Calculated properties

compound	theory	remark	result
film of tetragonal CuBSe2(101) on orthorhombic PdS2(001)	r2SCAN+rVV10	-	work of separation W_sep 0.473 J m⁻²; smallest cross-interface atomic separation 2.21 Å; interfacial dipole 0.163 eV
amorphous As-S-Se-Ge (24 at.% S, 24 at.% Se and 23 at.% Ge, balance As)	r2SCAN+rVV10	a learned potential made the glass; its conductivities tend to be high	k_min(300 K) in the Cahill-Pohl model 0.34 W/(m·K); high-temperature limit of the Cahill-Pohl minimum thermal conductivity 0.35 W/(m·K); longitudinal sound speed c_L 2.65 km/s; v_T 1.51 km/s